{"compound": "Cu₂PdWTe₄", "space_group": "P-42m, #111", "system": "temperature: 300, bands: hse06, carriers: electrons, doping: 19", "method": "r2SCAN's bands fitted to HSE06's (with spin-orbit coupling)", "HSE06 band gap of the underlying bands, including spin–orbit coupling [eV]": 0.80}
{"compound": "KTaN₂", "space_group": "Pna2₁, #33", "system": "temperature: 300, bands: hse06, carriers: holes, doping: 19", "method": "r2SCAN's bands fitted to HSE06's (with spin-orbit coupling)", "HSE06 band gap of the underlying bands, including spin–orbit coupling [eV]": 3.44}
{"compound": "ZnBeS₂", "space_group": "I-42d, #122", "system": "temperature: 300, bands: hse06, carriers: holes, doping: 19", "method": "r2SCAN's bands fitted to HSE06's (with spin-orbit coupling)", "HSE06 band gap of the underlying bands, including spin–orbit coupling [eV]": 4.12}